Calculated properties

Q: What does GGA-PBEsol give for Ti4GaGe in P4/mmm (on the lattice of V4GaGe)?
A: The 300 K lattice-scattering resistivity in the basal plane is 43.20 micro-ohm cm, the phonon resistivity ρph parallel to c at T = 300 K is 32.21 micro-ohm cm, the EPC constant λ is 0.344 and the electronic mean free path at T = 300 K is 4.265 nm.

Q: What does r²SCAN give for Cu2GaZn3 in P-4m2 (on the lattice of Cu2GaAl3)?
A: The 300 K lattice-scattering resistivity in the basal plane is 6.787 micro-ohm cm, the phonon resistivity ρph parallel to c at T = 300 K is 7.439 micro-ohm cm, the EPC constant λ is 0.522 and the electronic mean free path at T = 300 K is 11.39 nm.

Task: estimate the GGA-PBEsol result for TaInS2 in P-6m2 (+2.4% uniaxial strain along [0001], other dimensions held).
Answer: 300 K lattice-scattering resistivity in the basal plane 33.04 micro-ohm cm, phonon resistivity ρph parallel to c at T = 300 K 45.16 micro-ohm cm, EPC constant λ 0.464 and electronic mean free path at T = 300 K 6.910 nm

Q: What does r²SCAN give for Sc2Ti3N4 in P-3m1 (on the lattice of Sc2Hf3N4)?
A: The 300 K lattice-scattering resistivity in the basal plane is 80.61 micro-ohm cm, the phonon resistivity ρph parallel to c at T = 300 K is 62.65 micro-ohm cm, the EPC constant λ is 0.573 and the electronic mean free path at T = 300 K is 2.571 nm.

Task: estimate the GGA-PBEsol result for MgZrCu in P4/nmm (on the lattice of MgZrAg).
Answer: 300 K lattice-scattering resistivity in the basal plane 19.36 micro-ohm cm, phonon resistivity ρph parallel to c at T = 300 K 25.52 micro-ohm cm, EPC constant λ 0.314 and electronic mean free path at T = 300 K 8.769 nm

Q: What does r²SCAN give for ZrVW in P4/nmm?
A: The 300 K lattice-scattering resistivity in the basal plane is 41.72 micro-ohm cm, the phonon resistivity ρph parallel to c at T = 300 K is 83.35 micro-ohm cm, the EPC constant λ is 1.128 and the electronic mean free path at T = 300 K is 2.154 nm.

Q: What does r²SCAN give for HfTiZnGa in I-4m2?
A: The 300 K lattice-scattering resistivity in the basal plane is 26.37 micro-ohm cm, the phonon resistivity ρph parallel to c at T = 300 K is 69.34 micro-ohm cm, the EPC constant λ is 0.392 and the electronic mean free path at T = 300 K is 4.202 nm.

Task: estimate the GGA-PBEsol result for SrPd2P4 in I4/mmm (remark: doubtful).
Answer: 300 K lattice-scattering resistivity in the basal plane 44.28 micro-ohm cm, phonon resistivity ρph parallel to c at T = 300 K 140.1 micro-ohm cm, EPC constant λ 0.316 and electronic mean free path at T = 300 K 12.01 nm